DFT results

compound & space group & functional & result \\
\hline
strontium lanthanum palladium antimonide SrLaPd$_2$Sb$_2$ & P$\bar{3}$m1 & r2SCAN+rVV10 & elastic constant C$_{11}$ 143 GPa; elastic constant C$_{12}$ 92.2 GPa; elastic constant C$_{13}$ 36.4 GPa; elastic constant C$_{33}$ 88.0 GPa; elastic constant C$_{44}$ 31.4 GPa; elastic constant C$_{14}$ -1.6 GPa \\
La2Au6Si3 & P-62m & r²SCAN & elastic constant C$_{11}$ 167 GPa; elastic constant C$_{12}$ 95.0 GPa; elastic constant C$_{13}$ 69.8 GPa; elastic constant C$_{33}$ 149 GPa; elastic constant C$_{44}$ 19.5 GPa \\
Ag2Cu2TeO6 & C2/m & r²SCAN & elastic constant C$_{11}$ 112 GPa; elastic constant C$_{12}$ 51.0 GPa; elastic constant C$_{13}$ 9.7 GPa; elastic constant C$_{22}$ 220 GPa; elastic constant C$_{23}$ 22.8 GPa; elastic constant C$_{33}$ 163 GPa \\
intermetallic Sr$_2$Mg$_2$Au & C2/c & r²SCAN & elastic constant C$_{11}$ 37.4 GPa; elastic constant C$_{12}$ 19.6 GPa; elastic constant C$_{13}$ 22.9 GPa; elastic constant C$_{22}$ 51.6 GPa; elastic constant C$_{23}$ 22.4 GPa; elastic constant C$_{33}$ 52.5 GPa \\
zinc manganese oxide ZnMnO$_3$ & R$\bar{3}$ & r2SCAN+U & elastic constant C$_{11}$ 351 GPa; elastic constant C$_{12}$ 147 GPa; elastic constant C$_{13}$ 120 GPa; elastic constant C$_{33}$ 272 GPa; elastic constant C$_{44}$ 36.2 GPa; elastic constant C$_{14}$ 18.3 GPa \\
C$_{10}$H$_8$CoN$_8$O$_2$ & P$\bar{1}$ & r2SCAN+rVV10 & elastic constant C$_{44}$ 21.7 GPa; elastic constant C$_{55}$ 11.0 GPa; elastic constant C$_{66}$ 13.4 GPa; elastic constant C$_{14}$ 6.7 GPa; elastic constant C$_{15}$ -1.3 GPa; elastic constant C$_{16}$ -0.5 GPa \\
MnS$_2$O$_6$F$_2$ & P$\bar{3}$ & r2SCAN+U+rVV10 & elastic constant C$_{11}$ 43.8 GPa; elastic constant C$_{12}$ 3.4 GPa; elastic constant C$_{13}$ 14.9 GPa; elastic constant C$_{33}$ 27.9 GPa; elastic constant C$_{44}$ 14.4 GPa; elastic constant C$_{14}$ -6.5 GPa \\
Mn2Sn3O8 & C2/m & r2SCAN+U & elastic constant C$_{46}$ -9.3 GPa \\
NpSe$_2$Br$_2$ & C2/m & r2SCAN+rVV10 & elastic constant C$_{46}$ -1.0 GPa \\
magnesium aluminum tin oxide MgAl$_2$SnO$_6$ & R3 & r²SCAN & elastic constant C$_{15}$ -1.3 GPa \\
Mg4Rh3Pd & I4/mmm & r²SCAN & elastic constant C$_{11}$ 214 GPa; elastic constant C$_{12}$ 62.4 GPa; elastic constant C$_{13}$ 90.7 GPa; elastic constant C$_{33}$ 187 GPa; elastic constant C$_{44}$ 75.1 GPa; elastic constant C$_{66}$ 46.1 GPa \\
scheelite-type CaSeO$_4$ & - & r²SCAN & elastic constant C$_{16}$ -17.4 GPa \\
C14H10Cl4 & P21 & r2SCAN+rVV10 & elastic constant C$_{11}$ 15.3 GPa; elastic constant C$_{12}$ 10.7 GPa; elastic constant C$_{13}$ 7.3 GPa; elastic constant C$_{22}$ 15.4 GPa; elastic constant C$_{23}$ 7.1 GPa; elastic constant C$_{33}$ 16.1 GPa \\
titanium vanadium carbide TiVC & Pnma & r²SCAN & elastic constant C$_{44}$ 138 GPa; elastic constant C$_{55}$ 38.7 GPa; elastic constant C$_{66}$ 161 GPa \\
Mn3Co2 & R-3m & r²SCAN & elastic constant C$_{11}$ 256 GPa; elastic constant C$_{12}$ 65.1 GPa; elastic constant C$_{13}$ 44.1 GPa; elastic constant C$_{33}$ 291 GPa; elastic constant C$_{44}$ 70.5 GPa; elastic constant C$_{14}$ -41.0 GPa \\
Ba$_3$ZnGe$_2$O$_8$ & P$\bar{3}$m1 & r²SCAN & elastic constant C$_{11}$ 152 GPa; elastic constant C$_{12}$ 78.7 GPa; elastic constant C$_{13}$ 43.1 GPa; elastic constant C$_{33}$ 243 GPa; elastic constant C$_{44}$ 31.9 GPa; elastic constant C$_{14}$ 12.1 GPa \\